| Crystal | Symmetry | Method | Result |
|---|---|---|---|
| SrAuGe | P-6m2 | DFT-r2SCAN | density of states at the Fermi level with spin-orbit coupling 0.46 per eV per atom |
| NaSr3GaAs2Te2 | P21/c | r2SCAN+rVV10 | V/N 30 Å^3/atom |